Computed values

tetragonal GaAl3Se4 (No. 121); MACE-MPA-0 (machine-learned potential); unit-cell volume: 381.2 Å³; number of formula units Z: 2
trigonal Li2BeC (No. 156); DFT (r2SCAN); unit-cell volume: 41.16 Å³; number of formula units Z: 1
rhombohedral InBBi2 (No. 160); DFT (PBEsol); unit-cell volume (hexagonal axes): 317.1 Å³; number of formula units Z: 3; volume per atom: 26.43 Å³
cubic KBaF3 (No. 221); PET-MAD-S 1.6 (machine-learned potential); unit-cell volume: 101.0 Å³; number of formula units Z: 1; volume per atom: 20.19 Å³
orthorhombic Cd4S3Te (No. 25); DFT (PBE); unit-cell volume: 226.8 Å³; number of atoms in the cell: 8
orthorhombic ZrTa2MoS8 (No. 25); r2SCAN+D3(BJ); unit-cell volume: 238.4 Å³; number of formula units Z: 1; volume per atom: 19.87 Å³
hexagonal RhSn (No. 194); DFT (PBEsol); unit-cell volume: 79.15 Å³; number of atoms in the cell: 4
tetragonal CsZnSb (No. 129); DFT (PBE); unit-cell volume: 210.5 Å³; number of atoms in the cell: 6; volume per atom: 35.08 Å³
cubic CdAl2 (No. 225); PET-OMat-S (machine-learned potential); unit-cell volume: 258.4 Å³; number of atoms in the cell: 12
hexagonal Nb3Zr3VBi2 (No. 189); hybrid DFT (HSE06); unit-cell volume (Z = 1): 186.0 Å³; volume per atom: 20.66 Å³
orthorhombic BaSrRh2Co2Sn4 (No. 74); PET-OMat-S (machine-learned potential); unit-cell volume: 891.2 Å³; number of atoms in the cell: 40
Cd3Zn3SeTe5 (Cm); DFT (PBEsol); unit-cell volume (24 atoms): 720.1 Å³
orthorhombic SrAu3Al3 (No. 59); DFT (r2SCAN); unit-cell volume: 275.2 Å³; number of atoms in the cell: 14
Ga5Al2SbAs6 (R3m); HISS+SOC; unit-cell volume (hexagonal axes, Z = 3): 977.7 Å³
hexagonal TiSiC2 (No. 186); SevenNet-l3i5+D3(BJ) (machine-learned potential); unit-cell volume (8 atoms): 93.49 Å³
orthorhombic Cu2CdSiS4 (No. 31); DFT (r2SCAN); unit-cell volume (Z = 2): 306.2 Å³; volume per atom: 19.14 Å³